Q: What does r2SCAN give for ZnPt(CN)2 (I4/mmm)?
A: The volume of the unit cell (Z = 2) is 179.3 Å³ and the volume per atom is 14.94 Å³.

Task: estimate the r2SCAN result for BaPbBr2F2 (P4mm, No. 99).
Answer: volume of the unit cell (Z = 1) 143.2 Å³ and volume per atom 23.87 Å³

Task: estimate the r²SCAN0+SOC result for ordered Rb0.5Cs0.5Br (R-3m, No. 166).
Answer: volume of the unit cell (hexagonal axes) 537.3 Å³, number of atoms in the cell 12 and volume per atom 44.77 Å³

Q: What does r2SCAN give for Ga4N3P (Cm, No. 8)?
A: The volume of the unit cell (16 atoms) is 214.0 Å³.

Q: What does HSE06 give for SrCaAg2O4 (P-1)?
A: The volume of the unit cell (8 atoms) is 116.1 Å³.

Q: What does PBEsol give for intermetallic NbWCo4 (F-43m, No. 216)?
A: The volume of the unit cell is 285.7 Å³ and the number of formula units Z is 4.

Q: What does PBE give for ordered Ba0.25Sr0.75Pb (Cm, No. 8)?
A: The volume of the unit cell (16 atoms) is 618.8 Å³ and the volume per atom is 38.68 Å³.

Q: What does r2SCAN give for Li2CdSiSe4 (I-4)?
A: The volume of the unit cell (Z = 2) is 389.0 Å³.

Q: What does PET-MAD-S 1.6+D3(BJ) (machine-learned potential) give for TiSnSi2S8 (P-42m, No. 111)?
A: The volume of the unit cell is 272.8 Å³ and the number of formula units Z is 1.

Q: What does r²SCAN-L give for K2Te (Fm-3m)?
A: The volume of the unit cell (12 atoms) is 538.1 Å³.

Task: estimate the r²SCAN+rVV10 result for Cd3Te2S (P3m1, No. 156).
Answer: volume of the unit cell 187.4 Å³ and number of formula units Z 1

Task: estimate the PET-OMAD-S (machine-learned potential) result for ordered In0.5Al0.5As0.5Sb0.5 (R3m, No. 160).
Answer: volume of the unit cell (hexagonal axes) 343.0 Å³ and number of atoms in the cell 12